DFT (r2SCAN) predicts that TiAg in Pm-3m, cubic has a conventional cell volume of 34.94 Å³, a number of atoms in the cell of 2 and a volume per atom of 17.47 Å³.
r2SCAN+U predicts that Co3(BO3)2 (cobalt(II) orthoborate) in Pnnm, orthorhombic has a unit cell volume of 209.9 Å³ and a number of atoms in the cell of 22.
DFT (r2SCAN) gives VSi2O6 in P-1, triclinic a unit cell volume (Z = 2) of 203.2 Å³ and a volume per atom of 11.29 Å³.
r2SCAN+rVV10 predicts that Na5I4Cl in I4/mmm has a unit cell volume of 616.0 Å³ and a number of atoms in the cell of 20.